At the r2SCAN meta-GGA level, rhombohedral Ge₂Sb₂Sr (R3̄m) shows a conventional cell volume (hexagonal axes, 15 atoms) of 429.5 Å³.
According to DFT-LDA, tetragonal CaF₄Zn (P4/mmm) has a cell volume V of 66.73 Å³, a number of atoms in the cell of 6 and a volume per atom of 11.12 Å³.